Calculated properties

1. Sc2NbSi2 (P4/mbm): PBEsol+DMFT (remark: doubtful: differences from other cells or methods may come from unequal k-meshes, smearings or other settings) m*/m_band 1.135